Simulation summary

| Formula | Space group | Functional | Result |
|---|---|---|---|
| Cr2GaNaO8 | C2/m | DFT (r2SCAN) | electrons per atom (filled shells, Ga 4s) 0.4; band centre from the valence band top (filled shells, Ga 4s) -6.31 eV; electrons per atom (filled shells, Ga 4p) 0.7; band centre from the valence band top (filled shells, Ga 4p) -4.39 eV; electrons per atom (filled shells, Cr 3d) 3.9; band centre from the valence band top (filled shells, Cr 3d) -3.75 eV |
| SbMnSe5 | P21/m | PBEsol+DMFT | largest lasting moment of a d shell in the paramagnet 3.305 μB; largest instantaneous moment of a d shell 3.516 μB |
| FePd6Zn5 | C2/m | DFT (r2SCAN) | mean Bader charge (Fe) 0.70 e; mean Bader charge (Pd) -0.50 e; mean Bader charge (Zn) 0.46 e |
| AlLiSiTe4 | Pm | r2SCAN+rVV10 | bulk modulus 28 GPa |